* BaAl(BO₃)F₂ (P6₃/m), mobile electrons: HSE06+SOC Seebeck coefficient at 300 K (doping 1e+18 per cm³) -392 μV/K, Seebeck coefficient at 300 K (doping 1e+19 per cm³) -202 μV/K, Seebeck coefficient at 300 K (doping 1e+20 per cm³) -59 μV/K
* Ba₂Bi₂O₅ (P4/mmm), mobile holes (h⁺): HSE06+SOC Seebeck coefficient at 300 K (doping 1e+18 per cm³) -23 μV/K, Seebeck coefficient at 300 K (doping 1e+19 per cm³) -20 μV/K, Seebeck coefficient at 300 K (doping 1e+20 per cm³) 18 μV/K